r2SCAN meta-GGA predicts that NdKP$_{4}$O$_{12}$ [C2/c] (remark: 4f levels left out) has a convex hull distance ΔE$_{hull}$ of 0.0 meV/atom and a density of 3.37 g cm⁻³. Experiment gives NdKP4O12 (monoclinic, P21) a density of 3.38 g/cm³ (from lattice constants).